First-principles data

orthorhombic Ti6CuRu2Zn3 (Cmmm)
functional: PET-OMat-S (machine-learned potential)
unit cell volume: 362.5 Å³
number of atoms in the cell: 24

Ba2InGe3 (Cm)
functional: r²SCAN
unit cell volume: 358.2 Å³
number of atoms in the cell: 12